Computed values

Pa2Co6C (#225) by revTPSS → crystal density 12.42 g/cm³, N(EF) 0.29 per eV per atom
Mo3Si4 (#139) by DFT-r2SCAN → crystal density 6.94 g/cm³, decomposition energy ΔEd (compound minus competing phases) 34 meV per atom, cohesive energy Ec 5.48 eV atom⁻¹, N(EF) 0.24 per eV per atom
non-crystalline Si0.94Ca0.06O0.28N1.11 by r2SCAN+rVV10 (remark: a learned potential made the glass) → mass per unit volume 2.969 g/cm³, tensile modulus 214.727 GPa, average number of nearest neighbors per cation 4.167, mean bond length 1.795 angstrom, energy of formation from the elements -1.428 eV atom⁻¹
amorphous Si58Mg37Ti5 oxide by a learned potential → density (d) 2.539 g/cm³, total atom concentration 74.805 atoms/nm³, coordination number averaged over all cations 4.322
BaLaScO4 (#107) by DFT-r2SCAN → crystal density 5.96 g/cm³
non-crystalline Al2O3-La2O3-Y2O3 (molar ratio 64:18:18) by r2SCAN+rVV10 (remark: a learned potential made the glass) → mass per unit volume 4.268 g/cm³, tensile modulus 121.434 GPa, average number of nearest neighbors per cation 5.229, mean bond length 2.076 angstrom, energy of formation from the elements -3.453 eV atom⁻¹
BaPtAs2O5 (#62) by DFT-r2SCAN → crystal density 5.72 g/cm³, cohesive energy Ec 4.78 eV atom⁻¹
Zn2AuSbO6 (P21/c) by r2SCAN+rVV10 → crystal density 7.75 g/cm³, decomposition energy ΔEd (compound minus competing phases) 59 meV per atom, cohesive energy Ec 3.96 eV atom⁻¹
a-Fe72Si14P7Ta7 by DFT-r2SCAN (remark: a learned potential made the glass; some cells are partly ordered) → volumetric mass density 7.99 g/cm³
LaCd2ZnP3 (#194) by r2SCAN+rVV10 → crystal density 5.41 g/cm³, decomposition energy ΔEd (compound minus competing phases) -1 meV per atom, cohesive energy Ec 3.44 eV atom⁻¹
TiSnWO7 (#14) by r2SCAN+rVV10 → crystal density 6.71 g/cm³, decomposition energy ΔEd (compound minus competing phases) 51 meV per atom, cohesive energy Ec 6.15 eV atom⁻¹
amorphous Si80Al20 oxide by r2SCAN+rVV10 (remark: a learned potential made the glass) → mass per unit volume 2.306 g/cm³, tensile modulus 72.489 GPa, average number of nearest neighbors per cation 4.058, mean bond length 1.650 angstrom, energy of formation from the elements -2.997 eV atom⁻¹
Cs8Zn8Mo12O47(O2) (P1) by DFT-r2SCAN → crystal density 4.55 g/cm³, decomposition energy ΔEd (compound minus competing phases) 14 meV per atom, cohesive energy Ec 4.98 eV atom⁻¹
SrTeF6 (#14) by DFT-r2SCAN → crystal density 4.77 g/cm³, decomposition energy ΔEd (compound minus competing phases) 1 meV per atom, cohesive energy Ec 4.17 eV atom⁻¹
Ca2Ga(CN2)2N (#160) by DFT-r2SCAN → crystal density 3.02 g/cm³, decomposition energy ΔEd (compound minus competing phases) 223 meV per atom, cohesive energy Ec 5.35 eV atom⁻¹
CsRbHfBr4I2 (Cm) by DFT-r2SCAN → crystal density 4.579 g/cm³, average nearest-neighbor distance 2.937 angstrom, unit-cell parameter a 13.78 angstrom, b lattice parameter 7.874 angstrom, length of lattice vector c 7.900 angstrom, conventional unit cell angle β 124.8 deg